Calculations on 1T-hafnium disulphide (P-3m1) with PBE+D3(BJ) yield a volume of the unit cell (3 atoms) of 64.94 Å³.

With r²SCAN, we obtain for Al2F6Rb (R-3m) a volume of the unit cell (hexagonal axes, 54 atoms) of 779.2 Å³ and a volume per atom of 14.43 Å³.

With GGA-PBEsol, we obtain for MgSSe4Zn4 (I-4m2) a volume of the unit cell of 447.9 Å³ and a number of formula units Z of 2.

With r2SCAN+D3(BJ)-ATM, we obtain for HfMoInN (P-3m1) a volume of the unit cell of 125.3 Å³, a number of atoms in the cell of 8 and a volume per atom of 15.66 Å³.

Calculations on Sc3Ni2CuGa3 (P-62m) with r²SCAN yield a volume of the unit cell of 140.0 Å³ and a number of atoms in the cell of 9.

Calculations on hexagonal close-packed palladium with rev-vdW-DF2 yield a volume of the unit cell of 29.99 Å³, a number of atoms in the cell of 2 and a volume per atom of 15.00 Å³.

Calculations on CaZrBi2 (P-3m1) with r2SCAN+rVV10 yield a volume of the unit cell of 120.4 Å³ and a number of formula units Z of 1.

Calculations on L12 PtAu3 (Pm-3m) with EAM (force field) yield a volume of the unit cell of 65.73 Å³, a number of formula units Z of 1 and a volume per atom of 16.43 Å³.

Calculations on AsHf15O32 (P1) with r²SCAN yield a volume of the unit cell (Z = 2) of 1110 Å³ and a volume per atom of 11.56 Å³.

With SevenNet-l3i5 (machine-learned potential), we obtain for Au6In2Pd (C2/m) a volume of the unit cell of 334.6 Å³ and a number of formula units Z of 2.

Calculations on Al2BiLuO6 (P4/mmm) with r²SCAN yield a volume of the unit cell (10 atoms) of 102.0 Å³.

With OFR2, we obtain for Ge2TiV2W (P4mm) a volume of the unit cell (Z = 1) of 86.77 Å³ and a volume per atom of 14.46 Å³.